Q: What does DFT (r2SCAN) give for orthorhombic magnesium cadmium telluride Mg2Cd5Te7 [Imm2, no. 44]?
A: The conventional cell volume is 975.0 Å³ and the number of formula units Z is 2.

Q: What does DFT (PBEsol) give for orthorhombic intermetallic Au2Ag3 [Immm, no. 71]?
A: The unit-cell volume is 168.6 Å³ and the number of atoms in the cell is 10.

Q: What does revTPSS give for tetragonal intermetallic MnAg9Au2 [P4/mmm, no. 123]?
A: The cell volume (12 atoms) is 199.1 Å³.

Q: What does DFT (r2SCAN) give for monoclinic intermetallic SrHg2Sn2 [P21/m, no. 11]?
A: The volume of the unit cell (Z = 2) is 285.9 Å³.

Task: estimate the rigid-ion Morse (force field) result for tetragonal barium calcium zirconium oxide Ba3CaZr4O12 [P-42m, no. 111].
Answer: unit cell volume (20 atoms) 291.1 Å³

Task: estimate the PET-OMAD-S (machine-learned potential) result for paraelectric LiO3Ta.
Answer: cell volume (hexagonal axes) 317.8 Å³ and number of formula units Z 6

Q: What does DFT (LDA) give for CsRb2Ag3P2 [R-3m]?
A: The cell volume (hexagonal axes, 24 atoms) is 641.7 Å³.

Q: What does PET-OMat-S (machine-learned potential) give for orthorhombic intermetallic La2TaNb3Ir4 [C222, no. 21]?
A: The unit-cell volume is 430.9 Å³ and the number of formula units Z is 2.

Task: estimate the DFT (LDA) result for monoclinic intermetallic NbPt [P2/m, no. 10].
Answer: unit-cell volume 93.76 Å³ and number of atoms in the cell 6

Task: estimate the DFT (PBEsol) result for ScFe4AlN2 [P-6m2] (remark: not the ground state).
Answer: volume of the unit cell (8 atoms) 87.86 Å³

Task: estimate the DFT (PBE) result for orthorhombic intermetallic Ni5Ga3Pb2 [Cmcm, no. 63].
Answer: volume of the unit cell 613.6 Å³, number of formula units Z 4 and volume per atom 15.34 Å³

Q: What does r2SCAN+rVV10 give for trigonal intermetallic MgPt2Sn2 [P-3m1, no. 164]?
A: The volume of the unit cell is 98.45 Å³, the number of atoms in the cell is 5 and the volume per atom is 19.69 Å³.

Q: What does DFT (r2SCAN) give for trigonal CIn2N4Y7 [P-3m1, no. 164]?
A: The cell volume is 262.8 Å³ and the number of atoms in the cell is 14.

Q: What does r2SCAN+rVV10 give for Dy3CdO2(BH4)2Br4F [Pm]?
A: The conventional cell volume (Z = 2) is 608.2 Å³.

Q: What does DFT (PBEsol) give for cubic neptunium boride NpB12 [Fm-3m, no. 225]?
A: The volume of the unit cell (Z = 4) is 407.4 Å³.

Q: What does DFT (r2SCAN) give for TiVMnFe5 [P4/mmm]?
A: The cell volume is 99.20 Å³ and the number of formula units Z is 1.

Task: estimate the DFT (LDA) result for rhombohedral sodium cerium selenide NaCeSe2 [R-3m, no. 166].
Answer: volume of the conventional unit cell (hexagonal axes, Z = 3) 305.1 Å³

Task: estimate the DFT (PBEsol) result for PbSb2O6-type O6Sb2Sr [P-31m, no. 162].
Answer: cell volume (Z = 1) 131.1 Å³ and volume per atom 14.56 Å³

Task: estimate the DFT (r2SCAN) result for rhombohedral bismuth ruthenium aluminum oxide Bi2RuAlO6 [R-3, no. 148].
Answer: cell volume V (hexagonal axes, 30 atoms) 350.3 Å³

Q: What does vdW-DF3-opt2 give for monoclinic Mg2STe3Zn2 [Cm, no. 8]?
A: The unit cell volume is 453.0 Å³ and the number of formula units Z is 2.

Q: What does MACE-MPA-0 (machine-learned potential) give for hexagonal intermetallic BaAu5 [P6/mmm, no. 191]?
A: The unit cell volume (Z = 1) is 137.8 Å³.

Q: What does DFT (PBEsol) give for Nb3IrNi2 [P4/mmm]?
A: The cell volume V (Z = 1) is 86.76 Å³ and the volume per atom is 14.46 Å³.

Q: What does DFT (r2SCAN) give for trigonal scandium yttrium oxide ScYO3 [P3m1, no. 156]?
A: The volume of the conventional unit cell is 61.78 Å³ and the number of atoms in the cell is 5.

Q: What does DFT (r2SCAN) give for B-Nb2O5 [C2/c]?
A: The conventional cell volume (28 atoms) is 338.0 Å³.

Task: estimate the PET-MAD-S 1.6 (machine-learned potential) result for trigonal rubidium lithium aluminum hydride Rb2LiAlH6 [P-3m1, no. 164].
Answer: volume of the conventional unit cell 145.8 Å³, number of formula units Z 1 and volume per atom 14.58 Å³

Q: What does MACE-MPA-0 (machine-learned potential) give for NaO [P42/mnm]?
A: The unit cell volume (8 atoms) is 122.0 Å³.

Task: estimate the DFT (PBEsol) result for PtAs2 [Pa-3].
Answer: unit cell volume 213.9 Å³ and number of atoms in the cell 12

Q: What does DFT (LDA) give for ScPd6Si4 [P-6m2]?
A: The unit cell volume (Z = 1) is 158.0 Å³ and the volume per atom is 14.36 Å³.

Task: estimate the DFT (r2SCAN) result for AuIn2 [Fm-3m].
Answer: volume of the unit cell (12 atoms) 283.8 Å³

Task: estimate the r2SCAN+rVV10 result for orthorhombic strontium zinc tin selenide SrZnSnSe4 [Ama2, no. 40].
Answer: volume of the unit cell (Z = 4) 785.1 Å³

Task: estimate the DFT (PBEsol) result for cubic sodium lithium hydride Na3LiH4 [Pm-3m, no. 221].
Answer: cell volume 99.70 Å³ and number of formula units Z 1

Q: What does AM05 give for rhombohedral lithium mercury nitride Li4HgN2 [R-3m, no. 166]?
A: The unit cell volume (hexagonal axes, 21 atoms) is 233.7 Å³.